Calculated properties

r²SCAN gives the (101) face of itsiite (Ba<sub>2</sub>CaSi<sub>4</sub>B<sub>2</sub>O<sub>14</sub>) (top layer SiO, then O) an energy of occupied surface states above the valence band maximum of 1.43 eV, an energy of the lowest unoccupied surface state below the CBM of 1.27 eV and an isotropic part of the surface stress tensor (positive for tension) of 0.7 N/m.
r²SCAN gives the (001) face of FeCr<sub>2</sub>Se<sub>4</sub> in C2/m (top layer Se, then Cr) an energy of occupied surface states above the valence band maximum of 0.13 eV and an isotropic part of the surface stress tensor (positive for tension) of 1.0 N/m.
r2SCAN+rVV10 gives the (001) face of anti-K2NiF4-type Ba<sub>4</sub>Bi<sub>2</sub>O (top layer Ba, then Bi) an energy of occupied surface states above the valence band maximum of 0.48 eV and an isotropic part of the surface stress tensor (positive for tension) of 0.7 N/m.
r²SCAN gives the (210) face of B1 zinc monoxide (top layer half a plane of ZnO, then ZnO) an energy of occupied surface states above the valence band maximum of 0.17 eV, an energy of the lowest unoccupied surface state below the CBM of 0.26 eV and an isotropic part of the surface stress tensor (positive for tension) of 2.2 N/m.
r²SCAN gives the (10-1) face of CaP<sub>4</sub>O<sub>11</sub> in P2<sub>1</sub>/c (top layer half a plane of O, then half a plane of O and PO) an energy of occupied surface states above the valence band maximum of 1.16 eV, an energy of the lowest unoccupied surface state below the CBM of 1.90 eV and an isotropic part of the surface stress tensor (positive for tension) of 0.2 N/m.
r2SCAN+rVV10 gives the (112) face of Ba<sub>4</sub>P<sub>2</sub>O in I4/mmm (top layer half a plane of O, then P) an energy of occupied surface states above the valence band maximum of 0.12 eV and an isotropic part of the surface stress tensor (positive for tension) of 0.2 N/m.
r²SCAN gives the (11-20) face of 24R-carborundum in R3m (top layer SiC, then SiC) an energy of occupied surface states above the valence band maximum of 0.48 eV, an energy of the lowest unoccupied surface state below the CBM of 0.69 eV and an isotropic part of the surface stress tensor (positive for tension) of -1.1 N/m.
r2SCAN+rVV10 predicts that the (100) face of trizinc dicitrate dihydrate (C<sub>12</sub>H<sub>14</sub>O<sub>16</sub>Zn<sub>3</sub>) in P-1 (top layer ZnO, then H) has an energy of occupied surface states above the valence band maximum of 0.31 eV and an isotropic part of the surface stress tensor (positive for tension) of 0.1 N/m.
r²SCAN predicts that the (101) surface of La2TiO5 in Pnma (ending in O over Ti) has an energy of occupied surface states above the valence band maximum of 0.69 eV, an energy of the lowest unoccupied surface state below the CBM of 0.42 eV and an isotropic part of the surface stress tensor (positive for tension) of 1.8 N/m.
r²SCAN predicts that the (010) face of lithium zinc orthophosphate (LiZnPO<sub>4</sub>) in Pna2<sub>1</sub> (top layer O, then LiZnPO<sub>2</sub>) has an energy of occupied surface states above the valence band maximum of 0.48 eV, an energy of the lowest unoccupied surface state below the CBM of 0.20 eV and an isotropic part of the surface stress tensor (positive for tension) of 0.3 N/m.
r²SCAN gives the (110) face of Ba<sub>3</sub>ZnON<sub>2</sub> in P4/mmm (top layer Ba<sub>3</sub>ZnON<sub>2</sub>, then Ba<sub>3</sub>ZnON<sub>2</sub>) an energy of occupied surface states above the valence band maximum of 0.24 eV and an isotropic part of the surface stress tensor (positive for tension) of 0.9 N/m.
r²SCAN predicts that the (110) face of Na<sub>2</sub>CdCl<sub>4</sub> in Pbam (top layer Na, then Cl) has an energy of occupied surface states above the valence band maximum of 0.35 eV and an isotropic part of the surface stress tensor (positive for tension) of -0.3 N/m.
r2SCAN+rVV10 gives the (110) surface of Cd4BeTe5 in I-4 (ending in half a plane of Te over Cd) an energy of occupied surface states above the valence band maximum of 0.66 eV and an isotropic part of the surface stress tensor (positive for tension) of 0.2 N/m.
r²SCAN gives the (10-10) face of silver aluminium oxide (AgAlO<sub>2</sub>) in P6<sub>3</sub>/mmc (top layer AgO<sub>2</sub>, then 2 Al) an energy of occupied surface states above the valence band maximum of 0.44 eV and an isotropic part of the surface stress tensor (positive for tension) of 2.0 N/m.
r²SCAN gives the (10-1) face of wollastonite (monocalcium silicate) in P-1 (top layer O (out of Ca<sub>2</sub>O), then 2 Ca (out of Ca<sub>2</sub>O) and O) an energy of occupied surface states above the valence band maximum of 0.25 eV, an energy of the lowest unoccupied surface state below the CBM of 0.88 eV and an isotropic part of the surface stress tensor (positive for tension) of -1.0 N/m.
r²SCAN predicts that the (100) face of topaz (Al<sub>2</sub>SiO<sub>4</sub>F<sub>2</sub>) (top layer half a plane of O<sub>2</sub>F<sub>4</sub>, then 2 Al) has an energy of occupied surface states above the valence band maximum of 1.06 eV, an energy of the lowest unoccupied surface state below the CBM of 0.40 eV and an isotropic part of the surface stress tensor (positive for tension) of 0.0 N/m.